According to r2SCAN meta-GGA, VPdB in Cmcm has a volume of the conventional unit cell (12 atoms) of 132.5 Å³.

According to r2SCAN+rVV10, Zr2Mo2C3 in R-3m has a volume of the conventional unit cell (hexagonal axes) of 266.0 Å³ and a number of formula units Z of 3.

According to CHGNet 0.3.0 (machine-learned potential), AlBNP in Pmm2 (remark: doubtful: it relaxed to a cell whose proportions differ from the given one's by over 8%) has a volume of the conventional unit cell (Z = 1) of 47.42 Å³ and a volume per atom of 11.86 Å³.

At the r2SCAN meta-GGA level, BaBiO3 in Imma shows a volume of the conventional unit cell (Z = 4) of 331.4 Å³.

According to r2SCAN meta-GGA, Au2Sn2Bi in P4/mbm has a volume of the conventional unit cell (10 atoms) of 238.5 Å³ and a volume per atom of 23.85 Å³.

According to PET-OMat-S (machine-learned potential), RhGe in Pnma has a volume of the conventional unit cell (Z = 4) of 124.2 Å³.

At the MACE-MPA-0 (machine-learned potential) level, cubic PbTiO3 in Pm-3m shows a volume of the conventional unit cell (Z = 1) of 62.80 Å³.

At the DFT (PBEsol) level, TaNbAs2 in Imm2 shows a volume of the conventional unit cell (8 atoms) of 136.9 Å³.

At the r2SCAN meta-GGA level, Al2Rh in Pmmm shows a volume of the conventional unit cell of 84.16 Å³ and a number of atoms in the cell of 6.

At the r2SCAN+U level, GaMoO2 in P2/c shows a volume of the conventional unit cell of 107.0 Å³ and a number of atoms in the cell of 8.

According to AM05, TiNbCN in P4/mmm has a volume of the conventional unit cell (Z = 1) of 40.74 Å³.

According to r2SCAN meta-GGA, ZnAs in Pbca has a volume of the conventional unit cell (16 atoms) of 310.9 Å³ and a volume per atom of 19.43 Å³.

At the r2SCAN meta-GGA level, HgCdSbP3 in P4_1 shows a volume of the conventional unit cell (24 atoms) of 625.9 Å³.

At the r2SCAN+rVV10 level, CeBr2Cl2 in P2/c shows a volume of the conventional unit cell (Z = 2) of 329.7 Å³.

At the DFT-LDA level, SiNbAlC in P-3m1 shows a volume of the conventional unit cell (Z = 2) of 106.0 Å³.

At the DFT (PBEsol) level, BeCdSe2 in I-42d shows a volume of the conventional unit cell of 346.6 Å³ and a number of formula units Z of 4.